Simulation summary

According to r2SCAN, InAl(BO₃)₂ (space group No. 148) has a volume per atom of 9.1 Å³ per atom.